{"compound": "La2ZnAl7", "space_group": "P-4m2, #115", "method": "DFT (r2SCAN)", "average QTAIM charge of La [e]": 1.34, "average QTAIM charge of Zn [e]": -0.85}
{"compound": "BiSb3Te6", "space_group": "R-3m", "method": "r2SCAN+rVV10", "average QTAIM charge of Bi [e]": 0.76, "average QTAIM charge of Sb [e]": 0.60, "average QTAIM charge of Te [e]": -0.43}
{"compound": "Nb4MoSi3", "space_group": "I4/mcm, #140", "method": "DFT (r2SCAN)", "average QTAIM charge of Nb [e]": 0.83, "average QTAIM charge of Mo [e]": 0.10, "average QTAIM charge of Si [e]": -1.14}
{"compound": "SrAg(SO4)2", "space_group": "P-1, #2", "method": "DFT (r2SCAN)", "average QTAIM charge of Ag [e]": 1.19, "average QTAIM charge of Sr [e]": 1.73, "average QTAIM charge of S [e]": 4.05, "average QTAIM charge of O [e]": -1.38}